Formula  Space group  Case  Functional  Remark  Result
BeSnAsP  I212121, #24  beryllium–tin anti-site defect pair, charge: 0  r2SCAN  -  swap energy ΔE_swap for two nearby atoms 0.99 eV
Mn2GeO6  Cmmm, #65  -  r2SCAN  -  magnetic moment 0.00 Bohr magnetons per atom
AgIn  I41/amd, #141  -  r2SCAN-L  -  computed bandgap 0.00 eV
ZnAlSbTe(10-11)  R3m, #160  -  r2SCAN+rVV10  may be polar  surface formation energy 0.80 J/m^2
PdCuSi  P4/nmm, #129  -  r2SCAN  -  real dielectric function ε1(633 nm) -8.3; Im(ε) at 633 nm 12
C17H10N5O8Te4  P-1, #2  -  rVV10  -  computed smallest valence-to-conduction band gap at the same k-point 0.785 eV
FeRh3Pt2  P4/mmm  -  r2SCAN  -  magnetic moment 0.20 Bohr magnetons per atom
Ag2In6Sn  C2/m, #12  -  r2SCAN  -  unscreened Drude plasma frequency ħω_p 6.17 eV; lowest of the three principal unscreened plasma energies 5.90 eV; lowest bulk plasmon energy 10.94 eV; negative of the ratio of the real to the imaginary part of the permittivity at 633 nm 1.3; fraction of incident sunlight absorbed by an opaque specimen 19 %; luminous transmittance T_lum for a 10 nm thin film 19 %